Computed values

PaSrTl2Br8 in P2/m / r2SCAN+rVV10 shifted to the HSE06 gap / refractive index at 589 nm at 24° to the c axis 1.79 / refractive index along the b axis at 589 nm 1.84 / RI at 589 nm (vibration direction 29° from a) 1.87
C8H5LiO4 in P2_1/c / r2SCAN+rVV10 shifted to the HSE06 gap / refractive index at 589 nm at 40° to the c axis 1.51 / RI at 589 nm (vibration direction 39° from a) 2.00 / refractive index along the b axis at 589 nm 2.01
manganese bismuth selenide in C2/m / r2SCAN+rVV10 shifted to the HSE06 gap / RI at 589 nm (vibration direction 35° from a) 4.69 / refractive index at 589 nm at 13° to the c axis 4.80 / refractive index n at 17° from [010] (λ = 589 nm) 4.91
PbCdIn2Br6 in P4mm / r2SCAN shifted to the HSE06 gap with spin–orbit coupling / refractive index at 589 nm (E ⊥ c) 2.26 / refractive index at 589 nm for light polarized along c 2.31
MgNa2SiSe4 in I-4 / r2SCAN+rVV10 shifted to the HSE06 gap / refractive index at 589 nm (E ⊥ c) 2.26 / refractive index at 589 nm for light polarized along c 2.20
BiCa4NTe in Cmcm / r2SCAN+rVV10 shifted to the HSE06 gap / refractive index at 589 nm for light polarized along a 3.21 / refractive index along the b axis at 589 nm 3.06 / refractive index at 589 nm for light polarized along c 3.24
CmBr4 in P-1 / r2SCAN+rVV10 shifted to the HSE06 gap / refractive index n at 18° from [010] (λ = 589 nm) 1.98 / refractive index at 589 nm at 25° to the c axis 1.99 / RI at 589 nm (vibration direction 29° from a) 2.88
Sr2NiTeO6 in P21/c / r2SCAN+U shifted to the HSE06 gap / refractive index at 589 nm at 45° to the c axis 1.98 / refractive index n at 22° from [010] (λ = 589 nm) 1.98 / RI at 589 nm (vibration direction 17° from a) 1.99
Pt2FeK2O6 in C2/m / r2SCAN+U shifted to the HSE06 gap / n(589 nm, E ⊥ ab) 2.06 / refractive index along the b axis at 589 nm 2.45 / refractive index at 589 nm for light polarized along a 2.54
Cd2KCs2Br7 in I4/mmm / r2SCAN+rVV10 shifted to the HSE06 gap / refractive index at 589 nm (E ⊥ c) 1.88 / refractive index at 589 nm for light polarized along c 1.89
GdS2Br2 in P-1 / r2SCAN+rVV10 shifted to the HSE06 gap / refractive index n at 30° from [010] (λ = 589 nm) 2.05 / RI at 589 nm (vibration direction 26° from a) 2.21 / refractive index at 589 nm at 37° to the c axis 2.45
NdSiBO5 in P31 / r2SCAN shifted to the HSE06 gap / refractive index at 589 nm (E ⊥ c) 1.76 / refractive index at 589 nm for light polarized along c 1.79